DFT results

r2SCAN meta-GGA predicts that β-Ga2O3(100) contacted by Ni3Sb has an interface energy E_int of 1.10 J/m².
r2SCAN meta-GGA predicts that Ga2AsP(001) contacted by NiAl has an interface energy E_int of 1.29 J/m².
r2SCAN meta-GGA gives AlGaN2(0001) contacted by LaPt5 an interface energy E_int of 1.04 J/m².
r2SCAN meta-GGA gives Mo3Si on InAlAs2(110) an interface energy E_int of 1.66 J/m².
r2SCAN meta-GGA gives 6H-SiC(000-1) contacted by PdZn an interface energy E_int of 1.67 J/m².
r2SCAN meta-GGA predicts that Si(110) contacted by Gd3Si5 has an interface energy E_int of 0.97 J/m².
r2SCAN meta-GGA predicts that BAs(110) contacted by ZrC has an interface energy E_int of 0.07 J/m².
r2SCAN meta-GGA gives HfPt3 on AlN(0001) an interface energy E_int of 2.01 J/m².
r2SCAN meta-GGA gives ZnSe(001) contacted by CrB an interface energy E_int of 2.39 J/m².
r2SCAN meta-GGA predicts that Ga2AsSb(110) contacted by Pd has an interface energy E_int of -2.10 J/m².
r2SCAN meta-GGA predicts that Si(100) contacted by Rh2Si has an interface energy E_int of 0.459 J/m².
r2SCAN meta-GGA gives Ti5Sn3 on SiGe(001) an interface energy E_int of -0.01 J/m².
r2SCAN meta-GGA predicts that Ta2Co on Ga2AsSb(110) has an interface energy E_int of 0.75 J/m².
r2SCAN meta-GGA predicts that AlGaN2(10-10) contacted by PtSn has an interface energy E_int of 1.75 J/m².
r2SCAN meta-GGA predicts that RuGa on 3C-SiC(110) has an interface energy E_int of 1.58 J/m².
r2SCAN meta-GGA predicts that F-terminated diamond(111) contacted by Hf has an interface energy E_int of -3.84 J/m².
r2SCAN meta-GGA predicts that In2AsP(001) contacted by Os has an interface energy E_int of 1.51 J/m².
r2SCAN meta-GGA gives 6H-SiC(000-1) contacted by Zr3In an interface energy E_int of 0.41 J/m².
r2SCAN meta-GGA gives Ga2AsSb(001) contacted by Mo an interface energy E_int of 1.29 J/m².